Calculations on the (11-20) facet of rhombohedral ordered Mg0.5Zn0.5Se (R3m) with r²SCAN (remark: on (11−20), next to Se and Zn) yield a DFT-r2SCAN reaction barrier for H2 dissociation starting from the free molecule and clean surface of 1.167 eV, a r2SCAN E_act for H2_ads dissociation of 1.30 eV, a r²SCAN transition state energy for dissociative chemisorption of H2 of 1.17 eV and a r2SCAN energy of H2 fragments coadsorbed on neighboring sites of 1.04 eV.

Calculations on monoclinic NbTiS4 (C2/m) with r2SCAN+rVV10 yield an unscreened free-carrier plasma energy ħω_p of 3.42 eV, a lowest bare plasma energy over all polarisations of 1.36 eV, an energy of the lowest plasmon mode of 21.07 eV, a threshold photon energy ħω_ib for interband absorption of 0.42 eV, an α_s (opaque sample) of 61 % and a fraction of daylight transmitted by a 10-nm-thick film of 48 %.

Calculations on orthorhombic Sn2TeSe2 (Immm) with HSE yield a calculated energy gap of 0.00 eV.

Calculations on orthorhombic SnInNi2Co2Sb2 (Pmm2) with SevenNet-0 (machine-learned potential) yield an E_form of -0.14 eV/atom.

Calculations on tetragonal ZnCoSc2 (P4/mmm) with r2SCAN + SOC yield an orbital magnetic moment of cobalt with spins along c of 0.043 μB, a Sc orbital moment for magnetization along the a axis of -0.004 μB and a Co orbital moment for magnetization along the a axis of 0.045 μB.

Calculations on cubic AlIrFeHf (F-43m) (at 600 K) with r²SCAN yield a 50% quantile of the κ_L-weighted phonon frequency distribution for a 100 nm grain size of 92 cm⁻¹ and a 90% quantile of the κ_L-weighted phonon frequency distribution for a 100 nm grain size of 171 cm⁻¹.

With r2SCAN+rVV10, we obtain for monoclinic SrBa2Sb2 (P2_1/c) a calculated E_P at the smallest direct gap of 0.91 eV.

Calculations on orthorhombic TaTlSe3 (Pnma) with HSE yield a calculated E_g (direct) of 0.65 eV, a calculated band gap in the presence of spin-orbit coupling of 0.63 eV and a calculated direct band gap with SOC of 0.65 eV.

Calculations on NpO2F2 (R-3m) with BEEF-vdW (remark: without LO-TO splitting) yield a highest optical phonon frequency at Γ of 967 cm⁻¹.

Calculations on Ca3Si2As4 (P21/c) with r²SCAN (remark: without LO-TO splitting) yield a highest optical phonon frequency at Γ of 492 cm⁻¹.

With HSE, we obtain for rhombohedral NiLaGe2 (R-3m) a softest optical mode frequency at q = 0 (negative if unstable) of 122.3 cm⁻¹.

Calculations on Al vacancy in chalcopyrite GaAlAs2 (I-42d) with r2SCAN with HSE06 band edges (remark: further charges may be stable) yield a ZPL energy for hole capture by the -3 charge state of 1.21 eV, a lattice reorganization energy λ (h⁺ capture, initial q = -3) of 0.14 eV, a mean phonon energy of the q → q + 1 hole-capture transition with q = -3 of 21 meV, a lower bound on the Huang–Rhys factor S for hole capture in charge state -3 of 6.3, a classical energy barrier for hole capture by multiphonon emission at charge -3 of 2.16 eV and a luminescence peak if a centre of charge -3 captures a hole radiatively of 1.08 eV.